Computed values

Calculations on Ba2LaRuO6 in P-1 (+0.5% biaxial strain in the (100) plane) with r²SCAN (remark: not the ground state) yield a magnetic moment of 0.30 μB per atom.